| crystal | space group | functional | layer strain when freed [%] | layer spacing in the crystal [Å] | shortest contact between layers [Å] |
|---|---|---|---|---|---|
| Sr2CuAl | R3m, No. 160 | r2SCAN+rVV10 | 1.6 | 8.06 | 4.61 |